Computed values

At the r²SCAN level, Li3ScBr4Cl2 in C2 shows a DOS effective mass m_d* of the conduction band of 5.8 mₑ, an effective density of states in the conduction band at 300 K of 3.5e+20 per cm³, an energy separation between the two lowest conduction bands of 0.01 eV, a valence-band hole effective mass of 2.0 mₑ, a hole DOS effective mass of 3.0 mₑ and a VB effective density of states at 300 K of 1.3e+20 per cm³.